Computed values

trigonal Hf$_2$N$_2$S (0001) grown on cubic K$_2$PdCl$_6$ (111) was studied in r2SCAN+rVV10 with HSE06 band edges, where its valence band step from K$_2$PdCl$_6$ to Hf$_2$N$_2$S equals 1.74 eV and its conduction band step from K$_2$PdCl$_6$ to Hf$_2$N$_2$S equals 1.35 eV. Within r2SCAN meta-GGA, BaSnB$_{12}$ in Fm$\bar{3}$m is found to have a ratio of bulk modulus to shear modulus of 1.40, a longitudinal wave velocity of 8.41 km/s, a shear wave velocity of 5.09 km/s, a Debye velocity of 5.62 km/s, a θ$_D$ of 757 K and a minimum lattice thermal conductivity of 2.1 W/mK.